DFT results

When Na2ZrGe2O7 (P-1) is calculated with r2SCAN+SOC, the valence spin splitting is 0.00 meV, the valence spin splitting coefficient α is 0.00 eV Å, the conduction spin splitting is 0.00 meV and the conduction spin splitting coefficient α is 0.00 eV Å.
We ran r2SCAN+SOC on Al1 P1 S1 Zn1 (R3m, #160) and found that its valence spin splitting is 0.00 meV and its conduction spin splitting is 0.00 meV.
When I1 O6 Sr2 Tl1 (R3, #146) is calculated with r2SCAN+SOC, the valence spin splitting is 5 meV, the conduction spin splitting is 31 meV and the conduction spin splitting coefficient α is 0.29 eV Å.
We ran r2SCAN+SOC on Cs4 F10 Pb3 (I4/mmm, #139) and found that its valence spin splitting is 0.00 meV, its valence spin splitting coefficient α is 0.00 eV Å, its conduction spin splitting is 0.00 meV and its conduction spin splitting coefficient α is 0.00 eV Å.
We ran r2SCAN+SOC on C13H12O2S2 (P-1, #2) and found that its valence spin splitting is 0.00 meV, its valence spin splitting coefficient α is 0.00 eV Å, its conduction spin splitting is 0.00 meV and its conduction spin splitting coefficient α is 0.00 eV Å.
We ran r2SCAN+SOC on Au1 Se2 Y1 (Pc, #7) and found that its valence spin splitting is 64 meV and its conduction spin splitting is 74 meV.
We ran r2SCAN+SOC on Cl8 Hg2 Pd1 Tl2 (C2/m, #12) and found that its valence spin splitting is 0.00 meV, its valence spin splitting coefficient α is 0.00 eV Å, its conduction spin splitting is 0.00 meV and its conduction spin splitting coefficient α is 0.00 eV Å.